r²SCAN run on Al8 Nb1 Ti3 in No. 8 finished: lattice parameter a = 7.819 angstrom, unit cell dimension b = 7.968 angstrom, length of lattice vector c = 6.381 angstrom, mass per unit volume = 3.969 g/cm³, mean NN distance = 2.714 angstrom, angle β between the conventional lattice vectors a and c = 107.8 °